Calculated properties

With r2SCAN, we obtain for magnetoplumbite-type PbAl12O19 a magnetization M of 0.0 μ_B/atom.

With r2SCAN, we obtain for Ba2Rh3ZnP4 (#21) a crystallographic density Dx of 6.38 g/cm³, an energy of cohesion of 4.47 eV per atom and a density of states at the Fermi level of 0.634 per eV per atom.